Calculated properties

## As$_{4}$SiS$_{8}$ (F$\bar{4}$3m), 4.5 GPa
PBEsol results
onset of strong absorption (10 per μm): 1.859 eV
reflectance at 589 nm: 43.55 %
refractive index at 589 nm: 4.634
extinction coefficient at 589 nm: 1.045
refractive index at 193 nm: 1.264
extinction coefficient at 193 nm: 2.200

## barium silicofluoride (BaSiF$_{6}$) (R$\bar{3}$)
sX-LDA results
onset of strong absorption (10 per μm): 10.90 eV
reflectance at 589 nm: 3.072 %
refractive index at 589 nm: 1.425
extinction coefficient at 589 nm: 0.000
refractive index at 193 nm: 1.480
extinction coefficient at 193 nm: 0.000

## Al$_{2}$Mg$_{3}$P$_{4}$ (C2/c), 1.5 GPa
PBEsol results
onset of strong absorption (10 per μm): 2.583 eV
reflectance at 589 nm: 34.87 %
refractive index at 589 nm: 3.881
extinction coefficient at 589 nm: 0.102
refractive index at 193 nm: 1.161
extinction coefficient at 193 nm: 2.688

## Ga$_{4}$C$_{3}$ (C2/m)
HSE06 results
onset of strong absorption (10 per μm): 3.173 eV
reflectance at 589 nm: 28.50 %
refractive index at 589 nm: 3.291
extinction coefficient at 589 nm: 0.010
refractive index at 193 nm: 2.544
extinction coefficient at 193 nm: 2.090

## α-PbO2-type stannic oxide, biaxially strained by -4.5% in the (100) plane, cell otherwise fixed
DSH results
onset of strong absorption (10 per μm): 6.659 eV
reflectance at 589 nm: 8.416 %
refractive index at 589 nm: 1.817
extinction coefficient at 589 nm: 0.000
refractive index at 193 nm: 2.064
extinction coefficient at 193 nm: 0.128
measured: unstrained SnO2 (rutile, P42/mnm): refractive index = 2.006

## pyrite-type zinc dioxide, uniaxial strain ∥ [110]: +2%
HSE06 results
onset of strong absorption (10 per μm): 4.760 eV
reflectance at 589 nm: 8.937 %
refractive index at 589 nm: 1.853
extinction coefficient at 589 nm: 0.000
refractive index at 193 nm: 2.018
extinction coefficient at 193 nm: 0.252